First-principles data

Formula  Space group  System  Theory  Remark  Substitutional energy [eV]
Ru4Zn2SnGe  P4/mmm  Pb substituting for Sn, 1 in 4  BEEF-vdW  doubtful: it includes the strain energy of another functional's geometry  1.58
monoclinic ScVO$_4$  C2/c  $\mathrm{In_{V}}$, site fraction 1/4  optPBE-vdW  -  7.10